## CaGe(PO4)2 in C2/m, (101) surface, ending in 2 O over 2 O and P, from the bulk band edges
r2SCAN results
surface electron affinity χ: 2.85 eV